Computed values

Calculations on Ga2STe2 (Imm2) with HSE06 yield a cell volume (Z = 2) of 295.2 Å³ and a volume per atom of 29.52 Å³.
With r2SCAN, we obtain for Ru2ZnB2 (Cmmm) a cell volume V of 104.9 Å³ and a number of formula units Z of 2.
Calculations on KFeO₂ (No. 61) with LDA yield a unit cell volume of 906.2 Å³, a number of formula units Z of 16 and a volume per atom of 14.16 Å³.
With PET-OMAD-S (machine-learned potential), we obtain for Cu₂SiSe₃ (No. 9) a cell volume V (Z = 4) of 486.2 Å³.